Simulation summary

compound & symmetry & functional & result \\
\hline
GaAlTe$_{5}$ & #1 & HSE06+D3 & volume of the unit cell 230.6 Å³; number of atoms in the cell 7 \\
MoSiGe & #107 & PET-MAD-S 1.6 (machine-learned potential) & volume of the unit cell 84.74 Å³; number of formula units Z 2 \\
PtCu3 & Pm-3m & DFT (PBEsol) & volume of the unit cell (Z = 1) 49.40 Å³ \\
SnRbCsCl$_{6}$ & #216 & DFT (PBE) & volume of the unit cell 1178 Å³; number of atoms in the cell 36 \\
BiAu$_{6}$Ag & #123 & r2SCAN meta-GGA & volume of the unit cell (8 atoms) 151.7 Å³ \\
zinc-blende InP & F-43m & MS2 & volume of the unit cell 205.9 Å³; number of atoms in the cell 8; volume per atom 25.74 Å³ \\
spinel Fe$_{2}$CoO$_{4}$ & - & PBE+U & volume of the unit cell 617.7 Å³; number of atoms in the cell 56; volume per atom 11.03 Å³ \\
CdS & R3m & r2SCAN meta-GGA & volume of the unit cell (hexagonal axes, 18 atoms) 457.1 Å³ \\
AlInYLa & #216 & r2SCAN meta-GGA & volume of the unit cell 436.0 Å³; number of formula units Z 4 \\
Sn$_{2}$ZnMg$_{3}$O$_{8}$ & #166 & r²SCAN+D3(BJ)-ATM & volume of the unit cell (hexagonal axes) 472.1 Å³; number of formula units Z 3; volume per atom 11.24 Å³ \\
Zr$_{5}$O$_{8}$ & #166 & vdW-DF3-opt2 & volume of the unit cell (hexagonal axes, 39 atoms) 517.2 Å³; volume per atom 13.26 Å³ \\
Hf5Pt3 & P-4m2 & r2SCAN meta-GGA & volume of the unit cell 148.6 Å³; number of atoms in the cell 8; volume per atom 18.57 Å³ \\